Computed values

r2SCAN+D3 predicts that amorphous As50Ga5Se23.4S21.6 (remark: a learned potential made the glass) has a calculated bandgap without tail states of 1.606 eV.